{"compound": "aluminum molybdate (Al2Mo3O12)", "space_group": "Pbcn", "method": "r²SCAN", "net magnetization [μB per atom]": 0.00}
{"compound": "Cu2In3Al", "space_group": "P4/mmm", "method": "r²SCAN", "net magnetization [μB per atom]": 0.00}
{"compound": "Ta3NbC", "space_group": "C2/m", "method": "r²SCAN", "net magnetization [μB per atom]": 0.00}
{"compound": "CrCuTe4", "space_group": "P2/m", "system": "under biaxial strain of -3% in the (100) plane", "method": "r²SCAN", "net magnetization [μB per atom]": 0.46}
{"compound": "RbTe3", "space_group": "Cmcm", "method": "r²SCAN+rVV10", "net magnetization [μB per atom]": 0.00}
{"compound": "Ba3Fe3Ge2NbO14", "space_group": "P321", "method": "HSE", "remark": "the magnetic order is undecided", "net magnetization [μB per atom]": 0.22}
{"compound": "Sr2CoPd3Ga4", "space_group": "P-4m2", "method": "DFT-LDA", "net magnetization [μB per atom]": 0.04}
{"compound": "Sc2Co3Zn", "space_group": "R-3m", "method": "r²SCAN", "net magnetization [μB per atom]": 0.64}